{"formula": "Co₃CuAl₄", "sg": "Pmmm", "xc": "GGA-PBEsol", "density of states within about 0.2 eV of the Fermi level [states/eV per atom]": 0.547, "spin polarisation near the Fermi level [%]": -2.81, "largest spin moment on one atom [μB]": 0.199}
{"formula": "NbAuAl2", "sg": "P4/mmm", "case": "on the lattice of NbRhAl2", "xc": "DFT-LDA", "density of states within about 0.2 eV of the Fermi level [states/eV per atom]": 0.367, "mean Fermi velocity [10⁵ m/s]": 5.740}